Computed values

[r²SCAN] ScAg2YO4 [P2/c]: density = 5.69 g/cm³, energy above competing phases = 15 meV/atom, cohesive energy = 5.63 eV/atom
[r²SCAN] HfVZrCrN4 [Pmm2]: density = 8.408 g/cm³, mean distance to the nearest neighbour = 2.151 Å, lattice constant a = 3.125 Å, lattice constant b = 4.431 Å, lattice constant c = 6.114 Å, mean distance from Hf to its 6 nearest neighbours = 2.205 Å
[r2SCAN+rVV10] La5Te4I [R-3m]: density = 6.56 g/cm³, energy above competing phases = 29 meV/atom, cohesive energy = 4.96 eV/atom, states at Fermi level = 0.65 per eV per atom
[r²SCAN] RhFe2Na3As3 [Pmmn]: density = 5.02 g/cm³, energy above competing phases = 25 meV/atom, cohesive energy = 3.40 eV/atom, states at Fermi level = 0.21 per eV per atom
[r²SCAN] VTl2F6 [I4/mmm]: density = 6.16 g/cm³, energy above competing phases = 14 meV/atom, cohesive energy = 4.24 eV/atom
[r2SCAN+rVV10] CuCdBeAlTe4 [I-4]: density = 5.48 g/cm³, energy above competing phases = 11 meV/atom, cohesive energy = 3.32 eV/atom
[r²SCAN] ULi4K2O6 [P-3m1]: density = 4.14 g/cm³
[r²SCAN] Al6Ga2Co [P-62m]: density = 4.25 g/cm³, energy above competing phases = 54 meV/atom, cohesive energy = 3.67 eV/atom, states at Fermi level = 0.26 per eV per atom
[r²SCAN] Co4Y2Si3P [P4mm]: density = 6.15 g/cm³
[r²SCAN] GaGe3N5 [Pm]: density = 5.46 g/cm³, energy above competing phases = 41 meV/atom, cohesive energy = 4.50 eV/atom
[GGA-PBEsol] ZnCuAuPd [Pmmm]: density = 12.84 g/cm³, mean distance to the nearest neighbour = 2.646 Å, lattice constant a = 3.617 Å, lattice constant b = 3.862 Å, lattice constant c = 4.001 Å, mean distance from the Pd site to its 12 nearest neighbours = 2.708 Å
[r2SCAN+rVV10] amorphous Sb18Se53S29 (remark: a learned potential made the glass): density = 4.14 g/cm³